Simulation summary

| crystal | space group | case | method | remark | result |
|---|---|---|---|---|---|
| Fe₂MoP₁₂ | Pbcn, orthorhombic | S dopant on a P site (SP), site 8d at 0.2 0.03 0.5 | r²SCAN with HSE06 band edges | further charges may be stable | (0/1+) charge transition level above the VBM 0.62 eV; donor ionization energy (0/1+) 0.02 eV |
| Ce₃In₅ | Cmcm, orthorhombic | - | r²SCAN | - | mean atomic volume 28 A^3/atom |